DFT results

orthorhombic LaMnGaO5 [#55] / r2SCAN+U / conventional cell volume (Z = 4) 380.2 Å³
SrCuAsF7 [P63mc] / r²SCAN / unit-cell volume 313.6 Å³ / number of formula units Z 2 / volume per atom 15.68 Å³
tetragonal PbSn2Mg2Te5 [#107] / r²SCAN / unit cell volume 615.5 Å³ / number of atoms in the cell 20
FeCo6Ga3 [P21/m] / r²SCAN / volume of the conventional unit cell (20 atoms) 231.6 Å³
rhombohedral CdZnS2 [#160] / MACE-MPA-0 (machine-learned potential) / cell volume (hexagonal axes) 277.6 Å³ / number of formula units Z 3 / volume per atom 23.13 Å³
beta-HgS [F-43m] / PBEsol / volume of the conventional unit cell 204.2 Å³ / number of formula units Z 4
tetragonal Sc2Zr2Ag [#139] / PBEsol / unit cell volume (10 atoms) 212.0 Å³
cubic Si7C [#215] / PBEsol / conventional cell volume (8 atoms) 137.5 Å³
monoclinic Ba4CuGaSi2 [#8] / r²SCAN / volume of the unit cell 519.7 Å³ / number of formula units Z 2 / volume per atom 32.48 Å³
CrB-type nickel monoboride / r²SCAN / cell volume (8 atoms) 63.20 Å³
hexagonal Hf3Bi2S3 [#189] / PBEsol / unit cell volume (8 atoms) 186.3 Å³
orthorhombic CoGaAl2 [#63] / HSE06 / volume of the conventional unit cell 221.8 Å³ / number of atoms in the cell 16 / volume per atom 13.87 Å³
tetragonal MnFe4Ni5 [#83] / r²SCAN / cell volume V 114.1 Å³ / number of atoms in the cell 10
vaterite-type lutetium orthoborate [#15] / PBE0 / unit cell volume 628.8 Å³ / number of atoms in the cell 60
triclinic CuPt2ScO6 [#2] / r²SCAN / unit-cell volume 446.4 Å³ / number of atoms in the cell 40
trigonal Ga3Al2BP6 [#156] / BEEF-vdW / unit cell volume (12 atoms) 233.3 Å³ / volume per atom 19.44 Å³
tetragonal zinc(II) chloride [#122] / PBE+D3 / cell volume 300.7 Å³ / number of formula units Z 4 / volume per atom 25.06 Å³
NbZn2 [Fd-3m] / r²SCAN / cell volume V 353.3 Å³ / number of atoms in the cell 24
cubic Rb2VMnF6 [#225] / PBEsol+U / unit cell volume 598.3 Å³ / number of formula units Z 4 / volume per atom 14.96 Å³
orthorhombic LaPd2Ge [#62] / r²SCAN / unit-cell volume (16 atoms) 318.1 Å³
monoclinic Rh2Cu [#12] / r²SCAN / unit cell volume (12 atoms) 158.2 Å³ / volume per atom 13.18 Å³
Hg2ZnSeTe2 [Imm2] / r²SCAN / unit cell volume (Z = 2) 371.5 Å³
Ca2Fe3CoSi4 [C222] / PET-OMat-S (machine-learned potential) / cell volume 306.5 Å³ / number of formula units Z 2
Cu3InO3 [I4132] / r²SCAN / unit cell volume (Z = 8) 855.1 Å³ / volume per atom 15.27 Å³